[r2SCAN] Ba5SrO6 (barium strontium oxide) [C2/m]: stiffness coefficient c44 = 41.5 GPa, stiffness coefficient c55 = 41.9 GPa, stiffness coefficient c66 = 38.6 GPa, stiffness coefficient c15 = -3.4 GPa, stiffness coefficient c25 = 3.1 GPa, stiffness coefficient c35 = -0.2 GPa
[r²SCAN+rVV10] amorphous 83.7ZrO2-12.2Ta2O5-4.1Lu2O3 (mol%) (remark: a learned potential made the glass): mean Born effective charge of lutetium = 3.97 e, mean Born effective charge of oxygen = -2.53 e, mean Born effective charge of tantalum = 5.74 e, mean Born effective charge of zirconium = 5.19 e
[r2SCAN] AgScSnS4 (silver scandium tin sulfide) [Imma]: RMS atomic displacement (Sn, a axis, 298 K) = 0.108 Å, root mean square displacement (RMSD) of Sn along the crystallographic b axis at 298 K = 0.089 Å, u_rms,∥c(Sn, 298 K) = 0.099 Å, RMS atomic displacement (S, a axis, 298 K) = 0.102 Å, root mean square displacement (RMSD) of S along the crystallographic b axis at 298 K = 0.095 Å, u_rms,∥c(S, 298 K) = 0.100 Å
[r2SCAN] Cr2AlSi3 (chromium aluminum silicide) [P4mm]: slope of ln(magnetic moment) vs. ln(volume) = 1.44, bulk modulus (K) = 188 GPa
[r2SCAN] Sr-Ca-Ga compound Sr2CaGa2 [R-3m]: Re ε_r at 633 nm wavelength = -2.0, imaginary part of the dielectric function at 633 nm = 14
[r2SCAN] Cu8Si [I4/mmm]: shear modulus G = 53 GPa, Young's modulus of elasticity = 144 GPa
[r2SCAN] Ba3LaTi2O9 (barium lanthanum titanium oxide) [P-3m1]: calculated insulating-spin bandgap = 3.49 eV
[HSE06] CrV3O10 (chromium vanadium oxide) [P-4m2]: calculated bandgap = 0.41 eV
[r²SCAN+rVV10] K4RuO4 [I4/m] (remark: the magnetic order is undecided): largest local moment = 0.99 Bohr magnetons, magnetization = 0.15 T, FM stabilisation energy against the most favourable competing order = 1 meV per magnetic atom
[r2SCAN] RbLi2O3H3 [P21/m]: m*_DOS (electrons) = 0.52 m_e, electron effective density of states (Nc) at 300 K = 9.4e+18 per cm³, spacing of the two lowest CBs = 1.60 eV, hole effective mass = 6.1 m_e, m*_DOS,h = 6.1 m_e, effective DOS N_v (T = 300 K) = 3.8e+20 per cm³
[r2SCAN] ThNi2Sn2 [P4/nmm]: per-atom electron population of the occupied Sn(5s) states = 1.3, centre of gravity of the occupied Sn 5s states with respect to the Fermi energy = -7.98 eV, per-atom electron population of the occupied Sn(5p) states = 2.9, centre of gravity of the occupied Sn 5p states with respect to the Fermi energy = -3.21 eV
[r²SCAN+D4] MgCs2BrClI2 [Immm]: softest optical mode frequency at q = 0 (negative if unstable) = 32.89 cm^-1, ε_∞ (isotropic average) = 3.054, n_avg (long-wavelength limit, mean over directions) = 1.748
[r²SCAN with spin–orbit coupling] HfTi2Pt4Sb4 (hafnium titanium platinum antimonide) [I-42m] (remark: The undoped crystal's own electrons and holes change the coefficient by 10 μV/K or more up to 10¹⁹ per cm³ at 900 K, and the second set's often at heavier doping and lower temperature too. Those values hang on the gap, and on giving electrons and holes the same relaxation time. HSE06 gives these bands a gap of 1.36 eV): intrinsic Seebeck coefficient at 600 K = 24 μV/K, intrinsic Seebeck coefficient at 900 K = 41 μV/K
[r2SCAN] SrCo2Ge2 (strontium cobalt germanide) [I4/mmm], dilute B_Ge: enthalpy of solution at saturation = 1.04 eV, misfit volume ΔV = -7.4 Å³ per solute atom
[optB86b-vdW] BaCaOsO6 (barium calcium osmium oxide) [P3]: cell volume per atom = 13.1 Å3/atom
[r2SCAN] YAu2ZnGa [I-4m2] (remark: elastically unstable): density = 10.5 g/cm3